Calculated properties

Calculations on CoTi$_3$ in No. 71 (+4.5% [100]/[001] shear strain) with PBEsol yield a wavenumber of the lowest-lying optical phonon at the Brillouin zone centre (negative if imaginary) of 143.4 cm^-1.

With MACE-MPA-0 (machine-learned potential), we obtain for CoEuMoP$_2$ in No. 119 a wavenumber of the lowest-lying optical phonon at the Brillouin zone centre (negative if imaginary) of 79.67 cm^-1.